Calculated properties

## rubidium palladium germanide RbPd4Ge3 in P4/mmm
r²SCAN results
cell volume: 167.8 Å³
number of formula units Z: 1

## hafnium titanium nitride Hf3TiN2 in Amm2
r²SCAN results
cell volume: 175.2 Å³
number of formula units Z: 2